Calculated properties

Compound	Symmetry	System	Theory	Remark	Result	expt.
tetragonal IrMg5Pd4	P4/mmm	-	r²SCAN	-	heat of formation -0.65 eV per atom	-
rhombohedral Au9BaSb2	R-3m	-	r²SCAN	-	5p orbital population per Ba atom (occupied states) 6.0; centroid of the occupied Ba 5p PDOS (EF = 0) -13.92 eV; 5d orbital population per Au atom (occupied states) 9.7; centroid of the occupied Au 5d PDOS (EF = 0) -4.44 eV; 5s orbital population per Sb atom (occupied states) 1.9; centroid of the occupied Sb 5s PDOS (EF = 0) -9.17 eV	-
monoclinic CaHfLi2Se4	P2/m	-	r²SCAN	-	nearest-neighbour bond length d(Hf–Se) 2.66 angstrom; nearest-neighbour bond length d(Li–Se) 2.72 angstrom; nearest-neighbour bond length d(Ca–Se) 2.87 angstrom	-
trigonal Br6CsLiNp	P-31c	-	r2SCAN+rVV10	-	me* 41.00 m_e	-
bcc Mo	-	-	BLYP	-	longitudinal sound velocity 6.17 km s⁻¹; transverse sound speed cT 3.22 km s⁻¹; θ_Debye 419 K	longitudinal speed of sound 6286 m/s, transverse speed of sound 3350 m/s (298 K), Debye temperature 380 K (bcc, 298 K)
monoclinic CaO6SbW	C2/c	-	r2SCAN+U	-	avg. Bader vol. (Ca) 12.6 Å^3; avg. Bader vol. (W) 9.9 Å^3; avg. Bader vol. (Sb) 9.1 Å^3; avg. Bader vol. (O) 14.8 Å^3	-
monoclinic Cl6KRb2U	C2/m	-	r2SCAN+U	-	4p orbital population per Rb atom (occupied states) 6.0; centre of gravity of the occupied Rb 4p states with respect to the top of the valence band -11.82 eV; 3p orbital population per K atom (occupied states) 6.0; centre of gravity of the occupied K 3p states with respect to the top of the valence band -14.16 eV; 6d orbital population per U atom (occupied states) 1.7; 5f orbital population per U atom (occupied states) 3.2	-
Rb2PoCl6	I4/m	(101) surface, 11.9 Å film	LDA	doubtful: it includes the strain energy of another functional's geometry	γ_surf 0.09 J m-2	-
SrIr	P63/mmc	-	r2SCAN+rVV10	-	reflectance at 450 nm 36 %; reflectance at 550 nm 35 %; reflectance at 633 nm 41 %; reflectance at 650 nm 40 %	-
chalcopyrite GeP2Zn	-	-	perturbation theory (r2SCAN)	-	ε∞ used in AMSET 10.6	-
tetragonal B2Hf3Ru5	P4/mbm	-	r²SCAN	-	abs. cross section per particle volume (small sphere in water, 400–700 nm) 7.2 μm²/μm³; abs. cross section per particle volume (small sphere in water, 700–1350 nm) 5.7 μm²/μm³	-
monoclinic C8H16N2O6Zn	P21/c	-	r2SCAN+rVV10	-	magnitude of the Zn quadrupole coupling constant 14.7 MHz; highest NQR transition frequency for Zn 4.03 MHz	-
orthorhombic CaGeSr	Pnma	-	G0W0 with spin-orbit coupling	-	theoretical band-gap energy 1.01 eV	-
tetragonal O2Zr	-	tantalum at an interstitial site (Ta_{i})	r2SCAN with HSE06 band edges	further charges may be stable	ZPL (h⁺ capture at q = +3) 3.31 eV; mean phonon energy ħω for hole capture at q = +3 62 meV	-
monoclinic AlCu6Sr2Zn	C2/m	-	r²SCAN	-	average Bader charge of Sr 1.38 e; average Bader charge of Cu -0.60 e; average Bader charge of Zn -0.18 e; average Bader charge of Al 1.03 e	-
orthorhombic AlNZr3	Cmcm	biaxially strained by +1.6% in the (010) plane, cell otherwise fixed	HSE06	-	average DOS within approximately ±0.2 eV of the Fermi level 0.390 states/eV per atom; strain energy Es 10.09 meV per atom; half-trace of the in-plane stress tensor (compression negative) 5.650 GPa	-